- As2 La1 Zn2 in #164: GGA-PBEsol unit-cell volume (Z = 1) 106.7 Å³
- Hg1 Te2 Zn1 in #156: r²SCAN unit cell volume 255.8 Å³, number of formula units Z 2